Calculated properties

Formula	Space group	Theory	Result
PbCO3	P21/m	r2SCAN+rVV10	unit-cell volume (Z = 2) 135.3 Å³; volume per atom 13.53 Å³
Ra3SnSi3Se	Cc	r2SCAN+rVV10	unit-cell volume 1090 Å³; number of atoms in the cell 32; volume per atom 34.06 Å³
CuAuO₂	No. 74	r²SCAN	unit-cell volume (Z = 4) 219.2 Å³; volume per atom 13.70 Å³
MgLaScZrO	No. 47	MACE-MPA-0 (machine-learned potential)	unit-cell volume (Z = 1) 105.7 Å³; volume per atom 21.14 Å³
V₂O₂(OH)₃	No. 8	r2SCAN+U+rVV10	unit-cell volume 170.2 Å³; number of atoms in the cell 20
ZrTe	P4/nmm	r²SCAN	unit-cell volume 105.3 Å³; number of formula units Z 2; volume per atom 26.33 Å³
SiO2	I41/amd	revPBE	unit-cell volume 107.0 Å³; number of formula units Z 4
VW	Cmmm	MS-B86bl	unit-cell volume 58.27 Å³; number of atoms in the cell 4
AgCrUS4	Imma	r²SCAN	unit-cell volume (Z = 4) 611.8 Å³
Zn3Ir	I4/mmm	MS2	unit-cell volume 106.4 Å³; number of atoms in the cell 8
Nb₂V₃Ni	No. 166	r²SCAN	unit-cell volume (hexagonal axes) 260.6 Å³; number of formula units Z 3
SrV4O9	P4/n	r2SCANh	unit-cell volume 369.6 Å³; number of atoms in the cell 28; volume per atom 13.20 Å³
LuBiAl₂O₆	No. 225	r²SCAN	unit-cell volume (40 atoms) 410.8 Å³
Co₂PdSn₄	No. 166	r2SCAN+rVV10	unit-cell volume (hexagonal axes) 389.9 Å³; number of formula units Z 3
BiNbO₄	No. 88	MACE-MPA-0 (machine-learned potential)	unit-cell volume (24 atoms) 330.5 Å³
HfZrB₄	No. 191	PET-OMAD-S (machine-learned potential)	unit-cell volume 59.52 Å³; number of formula units Z 1